Computed values

We ran r²SCAN on tetragonal MgZrPt4Zn2 in #123 and found that its average volume of magnesium atoms by Bader partitioning is 5.1 Å³, its average volume of zirconium atoms by Bader partitioning is 11.8 Å³, its average volume of platinum atoms by Bader partitioning is 21.5 Å³ and its average volume of zinc atoms by Bader partitioning is 11.4 Å³. When monoclinic C4H8CuN2O6 in #14 is calculated with r2SCAN+rVV10 shifted to the HSE06 gap, the lowest photon energy with direct absorption coefficient α_dir ≥ 1 μm⁻¹ is 4.38 eV, the calculated absorption threshold measured from the band-gap energy is 0.06 eV, the lowest photon energy with direct absorption coefficient α_dir ≥ 10 μm⁻¹ is 4.88 eV, the direct-transition absorption coefficient α(589 nm) is 0.00 per μm and the ideal PCE at 0.5 μm absorber thickness (direct transitions only) is 0.0 %. We ran r2SCAN+rVV10 on monoclinic PtCr2O8 in #12 (300 K) and found that its κ-weighted median phonon group velocity for transport along the most conductive direction is 2.6 km/s and its median phonon lifetime (heat-carrying modes, κ_max direction) is 5.7 ps. When triclinic Ba2MgFe2B2P4O18 in #1 is calculated with r2SCAN+U, the TCW is -4.0 K. We ran r²SCAN on trigonal Ba3Sr8Ca in #162 (remark: metallic, and in good metals electrons carry most of the heat) and found that its B/G is 1.78, its longitudinal elastic wave velocity (vl) is 2.65 km/s, its speed of sound (transverse waves) is 1.50 km/s, its Debye velocity is 1.67 km/s, its Debye temperature (ΘD) is 129 K and its minimum lattice thermal conductivity κ_min is 0.21 W/(m K). We ran r2SCAN+rVV10 on V_Co^× (site 2 of 4) in trigonal TaNbW2Co8 in #156 (supercell size: 36 atoms) and found that its mean density of states in a window of roughly ±0.4 eV centred on EF is 1.044 states/eV per atom, its spin polarization near EF is -28.46 %, its total magnetic moment per cell is 39.82 μB and its largest atomic spin magnetic moment is 1.754 μB. When Mg_Ge in ilmenite-type magnesium metagermanate in #148 (at the defect's most favorable μ limit) is calculated with r2SCAN with HSE06 band edges (remark: further charges may be stable), the formation energy at the VBM for charge state -1 is 5.72 eV and the formation energy at the VBM for charge state -2 is 8.25 eV. When CaTiSe3 in P63/mmc is calculated with r2SCAN+rVV10, the average interband contribution to Im(ε) in the 800–2500 nm range is 10. When the (100) surface of MgHf2Ni2 in P4/mbm (14.4 Å film) is calculated with r2SCAN+rVV10, the work function Φ is 3.95 eV. When orthorhombic RhGa2Ge in #63 is calculated with r²SCAN, the B0 is 113 GPa. We ran r2SCAN+rVV10 on monoclinic RhOSe in #14 and found that its density is 7.74 g/cm³, its formation energy ΔEcp relative to the most competing phases is 257 meV/atom, its E_coh is 4.30 eV atom⁻¹ and its density of states at the Fermi level is 0.45 per eV per atom. When trigonal HfTiCAs in #164 is calculated with r²SCAN, the bare conduction-electron plasma energy Ep is 4.07 eV, the minimum unscreened ħω_p over polarizations is 2.61 eV, the lowest volume plasmon energy Ep is 20.49 eV, the solar absorptivity of the opaque material is 51 %, the T_vis of a 10 nm film is 26 % and the spectral width of the indefinite-permittivity range is 0.09 eV.